{"compound": "GdYCu2O2Te2", "space_group": "P4mm, tetragonal", "method": "r2SCAN", "hole mass (in the ab plane) [m_e]": 0.39, "hole mass (along c) [m_e]": 2.3}
{"compound": "CaWON2", "space_group": "P1, triclinic", "method": "r2SCAN", "hole mass (at 10° from [1−10]) [m_e]": 1.8, "hole mass (at 10° from [110]) [m_e]": 4.7, "hole mass (at 14° from the normal to the ab plane) [m_e]": 8.8}
{"compound": "lithium yttrium protactinium sulfide (Li2Y2PaS6)", "space_group": "C2/m, monoclinic", "method": "r2SCAN", "hole mass (at 10° from [10−1]) [m_e]": 22, "hole mass (at 13° from [101]) [m_e]": 50}
{"compound": "BaAg2SiTeSe3", "space_group": "P1, triclinic", "method": "r2SCAN+rVV10", "hole mass (at 15° from the normal to the ab plane) [m_e]": 0.27, "hole mass (at 19° from b) [m_e]": 0.34, "hole mass (at 17° from [10−1]) [m_e]": 0.61}